Ca2Ti3O8 in C2/m; DFT-r2SCAN; depth of the self-trapped hole's level 2.05 eV; hole self-trapping energy 0.712 eV
RbSH in P21/m, #11; r2SCAN+rVV10; depth of the self-trapped hole's level 2.31 eV; hole self-trapping energy 0.65 eV